Computed values

Q: What does r2SCAN+rVV10 give for K2Pa2UTe6 [C2/m]?
A: The cell volume is 843.3 Å³ and the number of formula units Z is 2.

Task: estimate the r2SCAN+rVV10 result for Zn₃Si₄O₁₀(OH)₂ [P1̄, no. 2].
Answer: cell volume (Z = 1) 224.7 Å³ and volume per atom 10.70 Å³

Task: estimate the r2SCAN result for Y₈Pt₈O₂₇ [C2, no. 5].
Answer: cell volume 1049 Å³ and number of atoms in the cell 86

Task: estimate the r2SCAN result for Ba₂TlNbO₆ [R3̄, no. 148].
Answer: cell volume (hexagonal axes) 448.9 Å³, number of formula units Z 3 and volume per atom 14.96 Å³

Task: estimate the PBE result for Mn3CoSi4 [R3].
Answer: cell volume (hexagonal axes, 24 atoms) 271.6 Å³ and volume per atom 11.32 Å³

Q: What does r2SCAN+rVV10 give for La₄CoBi₂ [I4/mmm, no. 139]?
A: The cell volume is 443.5 Å³ and the number of formula units Z is 2.

Task: estimate the r2SCAN+D3(BJ) result for Cs₄Pd₂TeSe₃ [Pm, no. 6].
Answer: cell volume 334.1 Å³ and number of formula units Z 1

Task: estimate the r2SCAN result for CaPt₃P₂F₂ [P1, no. 1].
Answer: cell volume (16 atoms) 256.6 Å³